| Crystal | Space group | Case | Method | Result |
|---|---|---|---|---|
| Na3Mg(CO3)(PO4) | P21/m | - | r2SCAN | heat capacity Cv at 50 K 36 J/(mol K); heat capacity Cv at 100 K 105 J/(mol K); heat capacity Cv at 200 K 182 J/(mol K); heat capacity Cv at 298 K 224 J/(mol K); heat capacity Cv at 600 K 282 J/(mol K); heat capacity Cv at 1000 K 306 J/(mol K) |
| orthorhombic SrLaAl3O7 | Cmm2, no. 35 | - | r2SCAN | S_vib(50 K) 14 J/(mol K); S_vib(100 K) 55 J/(mol K); S_vib(200 K) 143 J/(mol K); S_vib(298 K) 218 J/(mol K); S_vib(600 K) 390 J/(mol K); S_vib(1000 K) 533 J/(mol K) |
| tetragonal FeRh2Al3 | P4/mmm, no. 123 | (110) slab, t_film = 8.3 Å | PBEsol+DMFT | electronic specific-heat coefficient γ 30.858 mJ/(mol K²) |
| orthorhombic LaCoZn2 | Cmcm, no. 63 | - | r2SCAN | hull distance 91 meV/atom; atomisation energy per atom 3.11 eV per atom; N(EF) 0.46 per eV per atom; bare Sommerfeld coefficient 4.36 mJ/(mol K²); ρ 7.35 g/cc |
| orthorhombic SrTaO3 | Pnma, no. 62 | - | r2SCAN | hull distance 72 meV/atom; atomisation energy per atom 6.78 eV per atom; N(EF) 0.24 per eV per atom; bare Sommerfeld coefficient 2.80 mJ/(mol K²); ρ 8.06 g/cc; ΔEf with SOC -3.123 eV per atom |
| monoclinic HfW2O8 | C2/m, no. 12 | - | a learned potential, harmonic, at constant volume, without any electrons' part, on a structure that the potential relaxed and DFT didn't | lattice specific heat Cv at 298 K (harmonic phonons, ML potential) 202 J/(mol K) |
| hexagonal NbAu2 | P6/mmm, no. 191 | +2% biaxial strain parallel to (0001) | PBEsol+DMFT | electronic specific-heat coefficient γ 2.328 mJ/(mol K²) |
| Mo2As3 | C2/m | - | PBEsol+DMFT | electronic specific-heat coefficient γ 5.270 mJ/(mol K²) |
| PdPt3In4 | R3 | - | r2SCAN | hull distance 67 meV/atom; atomisation energy per atom 4.39 eV per atom; N(EF) 0.28 per eV per atom; bare Sommerfeld coefficient 5.20 mJ/(mol K²); ρ 13.32 g/cc; ΔEf with SOC -0.517 eV per atom |
| ScCoIrB2 | I-4m2 | - | r2SCAN | hull distance 40 meV/atom; atomisation energy per atom 6.31 eV per atom; N(EF) 0.37 per eV per atom; bare Sommerfeld coefficient 4.35 mJ/(mol K²); ρ 9.39 g/cc; ΔEf with SOC -0.661 eV per atom |
| trigonal HfTiVN3 | P3m1, no. 156 | -1.6% biaxial strain parallel to (0001) | PBEsol+DMFT | electronic specific-heat coefficient γ 15.558 mJ/(mol K²) |
| hexagonal MoAl5 | P6_322, no. 182 | - | r2SCAN | standard entropy at 298.15 K 132.96 J/(mol K) |